Q: What does DD-RSH-CAM give for Si at the Ga position (Si$_\text{Ga}$) in Ga$_6$Sr$_5$O$_{14}$ (space group P2$_1$/c, No. 14) (site 4e at 0.39 0.06 0.21)?
A: The (+/0) defect level above the top of the valence band is 6.59 eV and the (+/0) defect level below the bottom of the conduction band is 0.04 eV.

Task: estimate the r²SCAN result for the O 1s core level of LTO NiLa$_2$O$_4$ (reference: IrO2, in space group 136).
Answer: core-level-to-VBM binding energy difference 529.13 eV, XPS binding energy shift -0.87 eV, core-level binding energy shift due to initial-state effects -1.97 eV and final-state relaxation component of ΔBE 1.09 eV

Q: What does r2SCAN+rVV10 give for Be$_2$(PO$_4$)(OH)·2H$_2$O (space group P2$_1$/c, No. 14)?
A: The hydrogen 1s occupation number per atom is 0.4, the centre of gravity of the occupied H 1s states with respect to the top of the valence band is -6.38 eV, the phosphorus 3p occupation number per atom is 1.1, the centre of gravity of the occupied P 3p states with respect to the top of the valence band is -4.90 eV, the oxygen 2p occupation number per atom is 5.0 and the centre of gravity of the occupied O 2p states with respect to the top of the valence band is -2.92 eV.

Task: estimate the PBEsol result for NiPd$_2$PtGe$_2$ (space group P-4m2, No. 115).
Answer: resistivity ρ at 300 K 27.8 micro-ohm cm

Task: estimate the r2SCAN+rVV10, for the best-conducting or the mean polarisation result for Sc$_4$As$_3$Te (space group Cmmm, No. 65) (remark: above a zero of ε1 at 0.87 eV that is too damped to count).
Answer: first plasmon energy E$_p$ (best-conducting or mean polarisation) 17.29 eV

Task: estimate the r2SCAN+rVV10 result for a GeAsTe$_3$(10-1) slab (space group P2$_1$/m, No. 11) (Te-terminated, with Te and Ge beneath).
Answer: mean in-plane tensile surface stress 0.2 N/m

Q: What does PBEsol give for Ga$_3$ScZn$_2$O$_8$ (space group R-3m, No. 166)?
A: The lowest zone-center optical phonon frequency (negative if imaginary) is 115.0 cm^-1.

Task: estimate the r²SCAN result for TiPt2Cu (space group I4/mmm).
Answer: near-Fermi-level density of states (DOS, window half-width ≈ 0.2 eV) 0.420 states/eV per atom and average Fermi velocity 5.100 10⁵ m/s

Q: What does r2SCAN+U give for MoLaBa$_2$O$_6$ (space group P2$_1$/c, No. 14)?
A: The largest phonon frequency in the Brillouin zone is 760 cm^-1, the average phonon frequency is 259 cm^-1, the θ$_D$ (from mean phonon frequency) is 497 K, the maximum phonon gap is 92 cm^-1, the phonon zero-point energy E$_{ZP}$ is 48.2 meV per atom and the gravimetric heat capacity at constant volume (298 K) is 0.351 J g⁻¹ K⁻¹.

Q: What does r2SCAN+U give for FeLiGe$_2$O$_6$ (space group C2/c, No. 15)?
A: The E_above_hull is 16 meV per atom and the calculated density is 4.43 g/cm³.

Task: estimate the r²SCAN result for α-Sn$_3$Co.
Answer: magnitude of the spin contribution to the cobalt magnetic moment in the presence of SOC 1.03 μ_B

Q: What does r2SCAN+D3(BJ)-ATM+SOC give for AlCuTe$_2$ (space group Pm, No. 6) (at 1.5 GPa)?
A: The atomic volume is 25.0 Å3/atom.

Task: estimate the PBEsol+SOC result for YSm$_2$Cd (space group P4mm, No. 99).
Answer: total magnetic moment per atom 3.34 μB/atom

Task: estimate the r2SCAN+rVV10 result for ordered CdTe$_{0.5}$Se$_{0.5}$ (space group I-42d, No. 122).
Answer: avg. Bader vol. (Cd) 23.3 Å³, avg. Bader vol. (Te) 43.6 Å³ and avg. Bader vol. (Se) 35.1 Å³

Task: estimate the r²SCAN result for InPt$_2$Sr (space group Pmma, No. 51).
Answer: spectral reflectance R(λ) at 450 nm 50 %, spectral reflectance R(λ) at 550 nm 55 %, spectral reflectance R(λ) at 633 nm 60 % and spectral reflectance R(λ) at 650 nm 60 %

Q: What does r²SCAN give for ordered PtGe$_{0.5}$Si$_{0.5}$ (space group P2$_1$/m, No. 11)?
A: The Pt 5d partial density of states at the Fermi level per eV per Pt atom is 0.19, the Ge 4s partial density of states at the Fermi level per eV per Ge atom is 0.073, the Ge 4p partial density of states at the Fermi level per eV per Ge atom is 0.18 and the Si 3p partial density of states at the Fermi level per eV per Si atom is 0.16.